Calculated properties

Compound & Symmetry & System & Theory & Remark & Result \\
\hline
CrFe4Rh5 & P4/mmm & - & DFT-r2SCAN & - & average volume per atom 13.5 Å³/atom \\
Y$_{4}$CuTe (yttrium copper telluride) & Pnma & - & DFT-r2SCAN & - & tellurium 5p occupation number per atom 4.4; DOS-weighted average of E − E$_{F}$ over occupied Te 5p states -4.47 eV \\
intermetallic Ti$_{3}$Mn$_{2}$Fe & P4/mmm & - & DFT-r2SCAN & - & ε″ (interband, 3 eV) 20; ε″ (interband, 5 eV) 11 \\
MnInBF$_{6}$ & C2 & - & r2SCAN+U & - & Mn local moment 4.06 μB \\
AgCd$_{2}$AlSe$_{4}$ (silver cadmium aluminum selenide) & I$\bar{4}$2m & - & PET-MAD-S 1.6+D3(BJ) (machine-learned potential) & - & Hill-averaged shear modulus G$_{H}$ 16.06 GPa; polycrystalline Young's modulus (Hill) 43.84 GPa; single-crystal elastic constant C11 68.49 GPa; single-crystal elastic constant C12 47.65 GPa; single-crystal elastic constant C13 47.86 GPa; single-crystal elastic constant C33 63.06 GPa \\
Fm-3m RbCl(100) on I-42d AgAlTe2(101) & - & - & r2SCAN+rVV10 with HSE06 band edges & - & valence band offset of RbCl with respect to AgAlTe$_{2}$ -3.23 eV; conduction band offset of RbCl with respect to AgAlTe$_{2}$ 1.10 eV \\
La3Mo2N6 & I4/mmm & - & DFT-r2SCAN & - & unscreened plasma frequency 3.55 eV; Fermi velocity v$_{F}$ (rms) 4.25 ×10⁵ m/s; ρλ 18.2 ×10⁻¹⁶ Ω m²; minimum plasma energy ħω_p 1.20 eV; maximum plasma energy ħω_p 4.26 eV; product of bulk resistivity and mean free path (ρ$_{0λ}$) along the optimal axis 12.7 ×10⁻¹⁶ Ω m² \\
intermetallic Sc$_{3}$Ir$_{2}$Pd & P4/mmm & - & DFT-r2SCAN & - & Sc-3d N(E$_{F}$) per eV per Sc atom 0.28; Ir-5d N(E$_{F}$) per eV per Ir atom 0.20; Pd-4d N(E$_{F}$) per eV per Pd atom 0.17 \\
L12 Rh$_{3}$Ti & - & at 600 K & DFT-r2SCAN & - & median mean free path of heat-carrying phonons 9.9 nm; median velocity of the phonons responsible for heat conduction 2.3 km s⁻¹; thermal-conductivity-weighted median phonon lifetime 5.0 ps \\
CuAgAl$_{2}$O$_{4}$ (copper silver aluminum oxide) & I$\bar{4}$ & - & DFT-PBEsol & - & average volume per atom 11.7 Å³/atom \\
Hf$_{3}$RuAl$_{3}$Ge$_{2}$ (hafnium ruthenium aluminum germanide) & P$\bar{6}$2m & - & DFT-r2SCAN & - & volume magnetization μ$_{0M}$ 0.023 T; P(E$_{F}$) 7 % \\
ordered Cd$_{0.5}$Zn$_{0.5}$S & Pmc2$_{1}$ & (010) facet, terminated by CdS over Zn, from the bulk band edges & DFT-HSE06 & - & surface electron affinity χ 3.92 eV \\
In$_{5}$N$_{2}$As$_{2}$Sb & R3m & - & DFT-PBEsol & without LO-TO splitting & highest Γ-point phonon frequency 506 1/cm \\
ZrSnSe$_{4}$ (zirconium tin selenide) & Imm2 & - & DFT-HSE06 & - & calculated electronic band gap 0.89 eV \\
intermetallic Fe$_{7}$Ir & Im$\bar{3}$m & - & DFT-r2SCAN & - & Fe-site μ$_{spin}$ magnitude (incl. SOC) 2.86 μB; Ir-site μ$_{spin}$ magnitude (incl. SOC) 0.68 μB; net spin moment μ$_{S}$ from a spin-orbit calculation 19.68 μB per formula unit \\
MnSb2F12 & P-1 & - & r2SCAN+U+rVV10 & - & Curie–Weiss temperature -9.1 K \\
V3O7 & Pmmn & - & r2SCAN+U+rVV10 & - & average volume per atom 12.1 Å³/atom \\
intermetallic TiNbMnRh & P4mm & - & DFT-r2SCAN & - & stiffness coefficient c$_{11}$ 278 GPa; stiffness coefficient c$_{12}$ 85.1 GPa; stiffness coefficient c$_{13}$ 113 GPa; stiffness coefficient c$_{33}$ 202 GPa; stiffness coefficient c$_{44}$ 101 GPa; stiffness coefficient c$_{66}$ 52.1 GPa \\
Mn$_{4}$Be$_{3}$Si$_{3}$O$_{12}$Se & P$\bar{4}$3n & at 600 K & r2SCAN+U & - & median mean free path of heat-carrying phonons 77 nm; median velocity of the phonons responsible for heat conduction 3.1 km s⁻¹; thermal-conductivity-weighted median phonon lifetime 15 ps \\
Lu5Os2O12 & C2/m & - & DFT-HSE06 & - & calculated electronic band gap 1.47 eV \\
ordered Ga$_{0.25}$Sc$_{0.25}$In$_{0.5}$N & I$\bar{4}$m2 & - & DFT-HSE06 & - & calculated minimum vertical band gap 1.799 eV \\
TaScN$_{2}$O & Fmmm & - & DD-RSH-CAM & - & calculated electronic band gap 1.69 eV \\
Y2Mo2Ge2C & C2/m & - & DFT-r2SCAN & - & yttrium 4d occupation number per atom 2.0; molybdenum 4d occupation number per atom 5.2; DOS-weighted average of E − E$_{F}$ over occupied Mo 4d states -2.69 eV; germanium 4s occupation number per atom 1.3; DOS-weighted average of E − E$_{F}$ over occupied Ge 4s states -9.27 eV; germanium 4p occupation number per atom 2.9 \\
CaLaAgGe (calcium lanthanum silver germanide) & F$\bar{4}$3m & - & DFT-r2SCAN & - & reflectance trough wavelength 650 nm; reflectivity at the dip 44 % \\
intermetallic MnAl$_{3}$ & Pm$\bar{3}$m & at 12 GPa & DFT-HSE06 & doubtful; without LO-TO splitting & highest Γ-point phonon frequency 387 1/cm \\
WTa2Mo3 & Cmm2 & - & DFT-PBEsol & - & wavenumber of the lowest-lying optical phonon at the Brillouin zone centre (negative if imaginary) 67.11 1/cm; electron-phonon mass enhancement parameter λ 0.288; electronic MFP λ$_{e}$ (T = 300 K) 14.16 nm \\
TiNbN$_{2}$ (titanium niobium nitride) & P4/mmm & Nb–Ti antisite pair, charge: 0 & DFT-r2SCAN & - & E$_{f}$ (close antisite pair) -0.31 eV \\
Cs$_{2}$AgPuBr$_{6}$ (cesium silver plutonium bromide) & Fm$\bar{3}$m & - & r2SCAN+rVV10 shifted to the HSE06 gap & - & zero-frequency electronic refractive index 1.79; ion-clamped dielectric constant 3.20; real refractive index (589 nm) 1.82; reciprocal dispersive power 33; E$_{onset}$ (direct absorption, α = 1/μm) 3.42 eV; calculated absorption edge offset above E$_{g}$ 0.32 eV \\
intermetallic Sr$_{2}$CaAu & Pnma & - & DFT-r2SCAN & - & unscreened plasma frequency 2.12 eV; Fermi velocity v$_{F}$ (rms) 2.92 ×10⁵ m/s; ρλ 35.3 ×10⁻¹⁶ Ω m²; minimum plasma energy ħω_p 1.82 eV; maximum plasma energy ħω_p 2.52 eV; product of bulk resistivity and mean free path (ρ$_{0λ}$) along the optimal axis 25.3 ×10⁻¹⁶ Ω m² \\
intermetallic La$_{3}$MnGa$_{3}$ & C2/m & - & DFT-r2SCAN & - & elastic shear modulus 26.6 GPa; Young's modulus E 68.0 GPa; Poisson's coefficient ν 0.28; theoretical density 6.25 g cm⁻³; bulk modulus (K) 50.9 GPa; universal elastic anisotropy index 0.90 \\
AgMnCrCl$_{6}$ (silver manganese chromium chloride) & P$\bar{3}$1c & - & r2SCAN+U & - & Cr–Cl nearest-neighbor distance 2.37 Å; Mn–Cl nearest-neighbor distance 2.53 Å; Ag–Cl nearest-neighbor distance 2.76 Å \\
Na$_{2}$MnSnI$_{6}$ (sodium manganese tin iodide) & R3 & - & r2SCAN+U+rVV10 & - & Mn-site μ$_{spin}$ magnitude (incl. SOC) 4.62 μB \\